Researchers measured HfAl3 (TiAl3 type, I4/mmm, 16 atoms per cell, face-centred tetragonal cell) and found that its unit cell volume is 274 Å³.